First-principles data

- Er3CoGaS7 (P63): r²SCAN (remark: 4f levels left out) energy above hull 37 meV/atom, density 5.92 g/cm³, net moment without 4f moments 0.00 μB per formula unit